In3GaSe2S2 (P3m1) | PET-OMat-S+D3(BJ) (machine-learned potential) | cell volume V (8 atoms): 213.1 Å³
ReZn4 (I4/m, No. 87) | DFT-PBEsol | cell volume V: 138.2 Å³ | number of atoms in the cell: 10 | volume per atom: 13.82 Å³
BaPo (Fm-3m) | r²SCAN+rVV10 | cell volume V: 365.7 Å³ | number of formula units Z: 4
Nb2O5 (P21/m, No. 11) | MACE-MPA-0+D3(BJ) (machine-learned potential) | cell volume V (14 atoms): 187.5 Å³ | volume per atom: 13.39 Å³
Y2RuH2 (I4/mmm, No. 139) | DFT-PBE | cell volume V: 150.6 Å³ | number of formula units Z: 2 | volume per atom: 15.06 Å³
SrPbO2 (P21/m) | rev-vdW-DF2 | cell volume V: 156.7 Å³ | number of formula units Z: 2
Mg4Hg4S7Se (P3m1, No. 156) | DFT-PBEsol | cell volume V: 391.2 Å³ | number of formula units Z: 1 | volume per atom: 24.45 Å³
InGa3TeS3 (P3m1) | PBE+D3(BJ) | cell volume V (8 atoms): 199.1 Å³
MgCd5Se6 (R3, No. 146) | DFT-PBEsol | cell volume V (hexagonal axes): 1004 Å³ | number of atoms in the cell: 36 | volume per atom: 27.89 Å³
Mn3PtRu2Sb3 (P3m1, No. 156) | PET-OMat-S (machine-learned potential) | cell volume V: 172.0 Å³ | number of atoms in the cell: 9 | volume per atom: 19.11 Å³
AgHg2BSe4 (I-4, No. 82) | r²SCAN+rVV10 | cell volume V: 379.7 Å³ | number of formula units Z: 2
Ba2Pt (R-3m, No. 166) | DFT-r2SCAN | cell volume V (hexagonal axes): 413.7 Å³ | number of formula units Z: 3
BiSbSe2I2 (P21/m, No. 11) | PET-OMat-S+D3(BJ) (machine-learned potential) | cell volume V: 376.3 Å³ | number of atoms in the cell: 12
CdZn2S3 (P3m1, No. 156) | DFT-PBEsol | cell volume V (12 atoms): 252.3 Å³ | volume per atom: 21.03 Å³
EuSc2ThO6 (Pmc21, No. 26) | DFT-r2SCAN | cell volume V: 263.6 Å³ | number of formula units Z: 2
Rb2AgTlF6 (C2/m, No. 12) | DFT-PBEsol | cell volume V (20 atoms): 359.6 Å³
Hf2N (P42/mnm, No. 136) | optB88-vdW | cell volume V: 92.56 Å³ | number of atoms in the cell: 6
SrIr3In2 (P6/mmm, No. 191) | SevenNet-0 (machine-learned potential) | cell volume V: 124.7 Å³ | number of atoms in the cell: 6
NaCuO2 (Cmcm, No. 63) | r²SCAN+U | cell volume V (16 atoms): 206.1 Å³
AuNi3In2 (P-6m2, No. 187) | DFT-PBE | cell volume V: 103.4 Å³ | number of atoms in the cell: 6
TiHf2NbSi8 (Pmm2, No. 25) | DFT-PBE | cell volume V: 186.4 Å³ | number of formula units Z: 1
RbAgZrSeS2 (P21/m, No. 11) | r²SCAN+rVV10 | cell volume V: 299.0 Å³ | number of atoms in the cell: 12
NbRh (Pmma, No. 51) | DFT-PBEsol | cell volume V: 184.1 Å³ | number of atoms in the cell: 12
La2MnCoSi6 (Amm2) | DFT-PBEsol (remark: doubtful: it relaxed to a cell whose proportions differ from the given one's by over 8%) | cell volume V: 333.3 Å³ | number of atoms in the cell: 20
Pt2Co5Cu (Cmmm, No. 65) | DFT-PBEsol | cell volume V: 189.4 Å³ | number of formula units Z: 2
BaCaZnBi2 (Cmc21, No. 36) | PET-OMat-S (machine-learned potential) | cell volume V (20 atoms): 681.3 Å³
PbGe2Te3 (Cm, No. 8) | DFT-PBEsol | cell volume V: 345.4 Å³ | number of formula units Z: 2
Sr5(BO3)3Br (C2221, No. 20) | PBE0 | cell volume V: 1080 Å³ | number of formula units Z: 4
Eu2SnCl6 (Immm, No. 71) | r²SCAN+rVV10 | cell volume V: 488.3 Å³ | number of atoms in the cell: 18
CeCo2Al6 (P4/mmm, No. 123) | DFT-r2SCAN | cell volume V (Z = 1): 146.2 Å³
InSbS3 (R3m, No. 160) | PET-OMAD-S+D3(BJ) (machine-learned potential) | cell volume V (hexagonal axes): 322.1 Å³ | number of atoms in the cell: 15
CoNi3Pd2 (P2/m, No. 10) | DFT-r2SCAN | cell volume V: 73.50 Å³ | number of formula units Z: 1